hexagonal Y2MoRu3 [P63/mmc] was studied in r2SCAN+rVV10, where its total magnetic moment equals 0.00 μB/formula unit. orthorhombic ZnCoO2 [Pna21] was studied in r2SCAN+U, where its magnetic moment per formula unit equals 0.00 μB. Within r2SCANh, triclinic Ag15CuAl16Se8S24 [P1] is found to have a net magnetic moment of 0.00 μB per formula unit. monoclinic KFe2SbO5 [P2/c] was studied in r2SCAN+U, where its total spin moment per formula unit equals 0.00 μB. tetragonal Sr2FeOsO6 [I4/mmm] was studied in DFT (r2SCAN) (remark: doubtful; another spin order may be lower), where its total spin moment equals 7.59 μB per formula unit. hexagonal LaPdSb [P63mc] was studied in DFT (PBEsol), where its magnetic moment per formula unit equals 0.00 μB. VReFe4 [F-43m] was studied in BEEF-vdW (remark: another spin order may be lower), where its net magnetic moment equals 5.68 μB/formula unit. Fe2Ir2Al [I4/mmm] was studied in DFT (PBE), where its net moment m per formula unit equals 6.80 Bohr magnetons. Within r2SCAN+rVV10, monoclinic Li2ThCl6 [C2/m] is found to have a magnetic moment of 0.00 μB/formula unit. NpI3 [Cmcm] was studied in r2SCAN+rVV10, where its net magnetic moment equals 0.00 μB/formula unit. Within DFT (r2SCAN), NiPt2P6 [P-3] is found to have a total magnetic moment of 0.00 μB per formula unit. Cs12Pb11CrBr24Cl12 [P-1] was studied in DFT (r2SCAN) (remark: the magnetic order is undecided), where its magnetic moment per formula unit equals 4.00 μB. Within hybrid DFT (HSE06), FeCo2Pt5 [Cmmm] (remark: another spin order may be lower) is found to have a net moment per formula unit of 9.79 μB. Within r2SCAN+U, rhombohedral K2Fe8O13 [R-3m] is found to have a magnetic moment of 5.00 μB per formula unit. monoclinic BaAgF5 [C2/c] was studied in DFT (r2SCAN), where its magnetic moment equals 0.00 μB/formula unit. Within r2SCAN+U+rVV10, tetragonal Rb2MnPdCl6 [P4/mmm] is found to have a magnetic moment of 0.00 μB/formula unit. Within r2SCAN+rVV10, rhombohedral Si2As [R-3m] is found to have a magnetic moment per formula unit of 0.00 μB. tetragonal LaGa6 [P4/nbm] was studied in DFT (r2SCAN), where its magnetic moment equals 0.00 μB per formula unit. LiSrP [Pnma] was studied in DFT (r2SCAN), where its magnetic moment equals 0.00 μB/formula unit. Within r2SCAN+U, monoclinic Sr2CuRh3O8 [Cm] is found to have a net moment of 0.00 μB/formula unit. Zn3BeS4 [I-42m] was studied in hybrid DFT (HSE06), where its total magnetic moment equals 0.00 μB per formula unit. tetragonal Ca4MnF10 [I4/m] was studied in r2SCAN+U (remark: the magnetic order is undecided), where its total magnetic moment per formula unit equals 5.00 μB. rhombohedral BiIn4Te3 [R-3m] was studied in r2SCAN+rVV10, where its total magnetic moment per formula unit equals 0.00 μB. awaruite (Ni3Fe) was studied in SCAN, where its magnetic moment equals 5.29 μB per formula unit. Within r2SCAN+rVV10, LuBi2O4Br [P4/mmm] is found to have a net magnetic moment of 0.00 μB/formula unit. tetragonal PdNi2Tl [P4/mmm] was studied in DFT (PBEsol) (remark: another spin order may be lower), where its total magnetic moment equals 0.61 μB/formula unit. Within DFT (r2SCAN), hexagonal SrZnGa [P-6m2] is found to have a net moment m per formula unit of 0.00 Bohr magnetons. Within DFT (r2SCAN), low-temperature lawsonite CaAl2Si2O7(OH)2·H2O [Pna21] is found to have a net magnetic moment of 0.00 μB/formula unit. Within r2SCAN+rVV10, Co3Al2Si3O12 [Ia-3d] (remark: in its own antiferromagnetic order) is found to have a magnetic moment per formula unit of 0.00 μB. cubic perovskite LaAlO3 was studied in DFT (r2SCAN), where its magnetic moment equals 0.00 μB per formula unit. Within DFT (r2SCAN), tetragonal LiBO2 [P41212] is found to have a total magnetic moment per formula unit of 0.00 μB. tetragonal CsB3O5 [P41212] was studied in DFT (r2SCAN), where its net magnetic moment equals 0.00 μB/formula unit.